Within PBEsol, monoclinic Pb3Sn2ZnTe6 in C2/m, monoclinic is found to have a volume of the unit cell (Z = 2) of 738.8 Å³.
tetragonal In3AlP4 in P-4m2, tetragonal was studied in PBE, where its cell volume V equals 198.0 Å³ and its number of atoms in the cell equals 8.
Within PET-OMAD-S (machine-learned potential), hexagonal RuCu in P-6m2, hexagonal is found to have a volume of the unit cell of 25.26 Å³ and a number of formula units Z of 1.
Within r²SCAN, trigonal KIr2O6 in P-31m, trigonal is found to have a unit cell volume (9 atoms) of 138.2 Å³.
KSbTe2 in R3m was studied in PET-OMat-S (machine-learned potential), where its unit-cell volume (hexagonal axes) equals 441.7 Å³ and its number of atoms in the cell equals 12.
Within SevenNet-0 (machine-learned potential), monoclinic GeSi3 in P21/m, monoclinic is found to have a cell volume V of 170.3 Å³ and a number of formula units Z of 2.
Within PBEsol, rhombohedral Co4Ga3Al in R-3m, rhombohedral is found to have a cell volume V (hexagonal axes) of 273.4 Å³ and a number of formula units Z of 3.
TiZrO4 in Cmmm was studied in PBEsol, where its volume of the unit cell equals 137.8 Å³ and its number of formula units Z equals 2.
Within PET-OMATPES (a learned potential that was trained on r2SCAN), at its own relaxed structure and not DFT's, Pd2HfIn in Fm-3m is found to have a conventional cell volume (Z = 4) of 280.2 Å³ and a volume per atom of 17.51 Å³.
monoclinic B3AlN3As in Pm, monoclinic was studied in PBEsol, where its unit cell volume equals 79.96 Å³ and its number of atoms in the cell equals 8.
Within r2SCAN-L, monoclinic K4Ge(P2S6)2 in C2/c, monoclinic is found to have a volume of the unit cell (84 atoms) of 2209 Å³.
Within PBE+D3(BJ), monoclinic SnSSe in P21/m, monoclinic is found to have a cell volume V (Z = 2) of 143.9 Å³.
monoclinic InGa3As3Sb in Pm, monoclinic was studied in PET-OMat-S (machine-learned potential), where its cell volume V (8 atoms) equals 214.9 Å³.
orthorhombic SrLa3Co2Ti2O12 in C222, orthorhombic was studied in r2SCAN+U, where its volume of the unit cell equals 482.4 Å³ and its number of formula units Z equals 2.
Within r2SCAN+rVV10, orthorhombic La2NTe in Cccm, orthorhombic is found to have a volume of the unit cell of 453.6 Å³ and a number of atoms in the cell of 16.
Within PBE+D3, tetragonal Hg4ZnSe5 in I-4m2, tetragonal is found to have a volume of the conventional unit cell (20 atoms) of 573.9 Å³ and a volume per atom of 28.70 Å³.
Within r2SCAN+rVV10, orthorhombic RbAuPuS3 in Cmcm, orthorhombic is found to have a unit cell volume of 610.8 Å³ and a number of formula units Z of 4.
orthorhombic SrMnOS in Pnma, orthorhombic was studied in r²SCAN, where its cell volume (Z = 4) equals 322.1 Å³.
La2YO3 in P-3m1 was studied in r²SCAN, where its unit cell volume equals 95.82 Å³ and its number of formula units Z equals 1.
Within r2SCAN+rVV10, monoclinic Ru3P4 in C2/c, monoclinic is found to have a unit cell volume of 407.7 Å³, a number of atoms in the cell of 28 and a volume per atom of 14.56 Å³.
orthorhombic PdSbO4 in Pnc2, orthorhombic was studied in r²SCAN, where its unit-cell volume (Z = 2) equals 136.8 Å³.
Within r²SCAN, tetragonal Mn4N3 in P4/mmm, tetragonal is found to have a unit cell volume (7 atoms) of 71.05 Å³.
Within PBEsol, tetragonal Y2ScZn in P4mm, tetragonal is found to have a cell volume of 98.22 Å³ and a number of formula units Z of 1.
Within r²SCAN, tetragonal AuGaTe2 in I-42d, tetragonal is found to have a conventional cell volume (16 atoms) of 480.3 Å³.
Within optB88-vdW, Ta3Si3CGe5 in P3m1 is found to have a volume of the unit cell of 247.2 Å³ and a number of atoms in the cell of 12.
Within r²SCAN, AgZnAl in P-3m1 is found to have a cell volume (Z = 2) of 94.68 Å³.
tetragonal Lu2Fe2O3Se2 in I4/mmm, tetragonal was studied in r²SCAN (remark: doubtful), where its volume of the unit cell equals 280.7 Å³ and its number of formula units Z equals 2.
Within SCAN, tetragonal WRu in P4/nmm, tetragonal is found to have a unit cell volume of 57.59 Å³ and a number of atoms in the cell of 4.
Within PBE, nickel is found to have a volume of the conventional unit cell (4 atoms) of 43.42 Å³.
tetragonal MoRh3Al2 in P4/mmm, tetragonal was studied in PBEsol, where its unit cell volume equals 80.96 Å³ and its number of atoms in the cell equals 6.
Ba2CuO3 in Immm was studied in PBEsol, where its conventional cell volume equals 198.6 Å³ and its number of formula units Z equals 2.
Within MACE-MPA-0 (machine-learned potential), orthorhombic MgSiB4 in Pmmm, orthorhombic is found to have a cell volume of 53.60 Å³ and a number of atoms in the cell of 6.